Calculations on ordered CuGaS1.5Te0.5 in P3m1 with r2SCAN+D3(BJ) yield a lowest optical phonon at the zone centre (negative if imaginary) of -39.14 cm⁻¹.
With MACE-MPA-0 (machine-learned potential), we obtain for HgP2 in P63/mmc a lowest optical phonon at the zone centre (negative if imaginary) of 12.03 cm⁻¹.